MACE-MPA-0 (machine-learned potential) run on tetragonal Cu2PtFe (I-4m2) finished: unit-cell volume = 104.4 Å³, number of formula units Z = 2
r²SCAN run on orthorhombic In4Pt4Sr3 (Immm) finished: unit-cell volume (Z = 2) = 520.3 Å³
PET-OMat-S (machine-learned potential) run on trigonal AlGaN2 (P3m1) finished: unit-cell volume = 44.74 Å³, number of atoms in the cell = 4
r²SCAN run on orthorhombic Zr2ThCTe (Cmcm) finished: unit-cell volume (20 atoms) = 429.6 Å³, volume per atom = 21.48 Å³
r²SCAN run on orthorhombic ZnNi3Y4 (Pmm2) finished: unit-cell volume = 166.5 Å³, number of formula units Z = 1
SevenNet-l3i5 (machine-learned potential) run on Ag2LaAs2 (P-3m1) finished: unit-cell volume (5 atoms) = 120.0 Å³
r²SCAN run on tetragonal Ni4Pt4Mg (I4/mmm) (remark: doubtful) finished: unit-cell volume = 240.2 Å³, number of atoms in the cell = 18
r²SCAN run on tetragonal NbTiLu2Ge2 (P-4m2) finished: unit-cell volume (Z = 1) = 119.8 Å³
PBEsol run on trigonal Sn2AgCo (P-3m1) finished: unit-cell volume (4 atoms) = 76.35 Å³, volume per atom = 19.09 Å³
PET-OMat-S (machine-learned potential) run on orthorhombic Ga3Zn2Mg (Cmmm) finished: unit-cell volume = 211.0 Å³, number of atoms in the cell = 12
r²SCAN run on tetragonal ZnHf2GeSi2Se (P4/nmm) finished: unit-cell volume = 239.5 Å³, number of atoms in the cell = 14
r²SCAN run on tetragonal InRh2La2 (P4/mbm) finished: unit-cell volume = 233.8 Å³, number of formula units Z = 2
PBEsol run on monoclinic ZnMgSi2O6 (Cm) finished: unit-cell volume = 195.4 Å³, number of atoms in the cell = 20
r²SCAN+SOC run on orthorhombic Nb2CaBaB8 (Immm) finished: unit-cell volume = 270.7 Å³, number of formula units Z = 2
HSE03 run on AgCNS (Cm) finished: unit-cell volume (Z = 2) = 189.3 Å³
LDA+U run on cubic RhCuCs2F6 (Fm-3m) finished: unit-cell volume (Z = 4) = 574.7 Å³, volume per atom = 14.37 Å³
LDA run on GeBi2Sb2Se7 (P3m1) finished: unit-cell volume = 305.2 Å³, number of atoms in the cell = 12
PBEsol+D3 run on orthorhombic Ga3AlP2Bi2 (Amm2) finished: unit-cell volume = 406.9 Å³, number of formula units Z = 2, volume per atom = 25.43 Å³
PET-OMAD-S (machine-learned potential) run on Al2PAs (Cc) finished: unit-cell volume = 691.8 Å³, number of atoms in the cell = 32
PBE run on rhombohedral NbTaLi2O6 (R3) finished: unit-cell volume (hexagonal axes, 30 atoms) = 326.0 Å³
PBEsol run on rhombohedral NiPtHf2Si2 (R3m) finished: unit-cell volume (hexagonal axes, 18 atoms) = 307.2 Å³, volume per atom = 17.07 Å³
PET-OMat-S (machine-learned potential) run on tetragonal Al3CuNiCo (P4mm) finished: unit-cell volume (6 atoms) = 73.70 Å³
HSE06+D3 run on trigonal Mg2GeS3 (P-3m1) finished: unit-cell volume = 211.9 Å³, number of formula units Z = 2, volume per atom = 17.66 Å³
r²SCAN run on orthorhombic Co2MnB (Immm) finished: unit-cell volume (8 atoms) = 78.56 Å³